Q: What does HSE06 give for rock-salt silver monochloride (Fm-3m) (on the r2SCAN structure) (remark: on the structure from r²SCAN)?
A: The electronic permittivity is 4.18.
Experimentally, it has an electronic permittivity of 3.97 (low temperature).

Task: estimate the r2SCAN result for Ca2Mg2As2O (I4/mmm).
Answer: electronic permittivity 7.52, ionic permittivity 10.7, refractive index 2.74, birefringence 0.083, reflectance below the gap 0.217 and electronic polarisability 21.7 Å³ per formula unit

Q: What does r²SCAN+U and HSE06 give for CsFe3(SeO3)2F6 (P-3m1)?
A: The electronic permittivity is 3.00, the ionic permittivity is 5.95, the refractive index is 1.73, the birefringence is 0.225, the reflectance below the gap is 0.072 and the electronic polarisability is 26.3 Å³ per formula unit.

Task: estimate the r2SCAN result for monoclinic lanthanum orthovanadate.
Answer: electronic permittivity 4.19, ionic permittivity 11.0, refractive index 2.05, birefringence 0.137, reflectance below the gap 0.118 and electronic polarisability 10.3 Å³ per formula unit

Q: What does r²SCAN+U and HSE06 give for CuCrF6 (R-3)?
A: The electronic permittivity is 4.88, the ionic permittivity is 3.22, the refractive index is 2.21, the birefringence is 0.140, the reflectance below the gap is 0.142 and the electronic polarisability is 11.9 Å³ per formula unit.

Q: What does r²SCAN+U and HSE06 give for K2MnU3O11 (R-3c)?
A: The electronic permittivity is 4.28, the ionic permittivity is 15.7, the refractive index is 2.07, the birefringence is 0.160, the reflectance below the gap is 0.121 and the electronic polarisability is 31.1 Å³ per formula unit.

Q: What does r²SCAN and r²SCAN+rVV10 give for K2MgCl4 (I4/mmm)?
A: The electronic permittivity is 2.47, the ionic permittivity is 5.65, the refractive index is 1.57, the birefringence is 0.008, the reflectance below the gap is 0.050 and the electronic polarisability is 14.6 Å³ per formula unit.

Task: estimate the HSE06 result for MgZn(SO4)2 (P21/c).
Answer: electronic permittivity 2.59, refractive index 1.61, birefringence 0.013, reflectance below the gap 0.054 and electronic polarisability 11.3 Å³ per formula unit

Q: What does HSE06 give for BaAg2SiS4 (I222)?
A: The electronic permittivity is 5.31, the refractive index is 2.30, the birefringence is 0.152, the reflectance below the gap is 0.156 and the electronic polarisability is 26.1 Å³ per formula unit.

Q: What does r2SCAN give for β-lithium orthoarsenate?
A: The electronic permittivity is 2.66, the ionic permittivity is 2.86, the refractive index is 1.63, the birefringence is 0.021, the reflectance below the gap is 0.058 and the electronic polarisability is 7.06 Å³ per formula unit.

Q: What does HSE06 give for BaCuPS4 (I-4)?
A: The electronic permittivity is 4.76, the refractive index is 2.18, the birefringence is 0.174, the reflectance below the gap is 0.138 and the electronic polarisability is 23.9 Å³ per formula unit.

Q: What does r2SCAN give for aragonite-type strontium carbonate?
A: The electronic permittivity is 2.64, the ionic permittivity is 4.47, the refractive index is 1.63, the birefringence is 0.148, the reflectance below the gap is 0.057 and the electronic polarisability is 5.46 Å³ per formula unit.
In experiments on it, the refractive index is 1.62 (aragonite type, average over the principal directions) and the size of the birefringence is 0.148 (strontianite, at 589 nm, gamma minus alpha).